Calculated properties

Formula	Symmetry	Functional	Result
trigonal W$_{5}$TiN$_{6}$	P3m1	HSE06	unit cell volume 139.2 Å³; number of formula units Z 1; volume per atom 11.60 Å³
tetragonal Ga$_{4}$N$_{2}$PAs	I$\bar{4}$2m	PBEsol	cell volume V 253.9 Å³; number of atoms in the cell 16
rhombohedral CaPbSe$_{2}$	R$\bar{3}$m	r²SCAN+rVV10	cell volume (hexagonal axes) 331.0 Å³; number of formula units Z 3
α-quartz SiO2	P3121	SevenNet-l3i5 (machine-learned potential)	unit-cell volume 120.8 Å³; number of formula units Z 3
tetragonal Zr$_{2}$TiC$_{3}$	I4/mmm	r2SCAN	conventional cell volume (12 atoms) 146.3 Å³
Mg3CdO4	P-43m	LDA	unit cell volume 99.30 Å³; number of atoms in the cell 8
monoclinic Mg$_{2}$Mn$_{9}$ZnO$_{16}$	C2	PBE+U	unit-cell volume 640.6 Å³; number of atoms in the cell 56
CsTlHgS2	P2/c	HSE06	cell volume V (10 atoms) 388.4 Å³
orthorhombic Pb$_{3}$ZrTi$_{2}$O$_{9}$	Pmm2	PBE	unit cell volume (Z = 1) 216.2 Å³
orthorhombic Nb$_{2}$Mo$_{2}$MnBeAlSi	Fmmm	r2SCAN	conventional cell volume 922.9 Å³; number of atoms in the cell 64
rhombohedral RbMgAs$_{3}$O$_{6}$	R3	r2SCAN	conventional cell volume (hexagonal axes) 611.5 Å³; number of atoms in the cell 33
tetragonal AlHfBi	P4/nmm	PET-OMat-S (machine-learned potential)	unit cell volume 140.7 Å³; number of atoms in the cell 6
tetragonal Nb$_{5}$Cu	P4/mmm	r2SCAN	unit cell volume (6 atoms) 101.8 Å³
Ga5As3Se3	Pmm2	r2SCAN	unit cell volume 264.5 Å³; number of atoms in the cell 11
Rb2AgCuTe2	P-6m2	mBEEF	volume of the conventional unit cell (Z = 1) 200.9 Å³
cubic Sc$_{2}$(CO$_{3}$)$_{3}$ (scandium(III) carbonate)	I2$_{1}$3	r2SCAN	unit cell volume (56 atoms) 682.6 Å³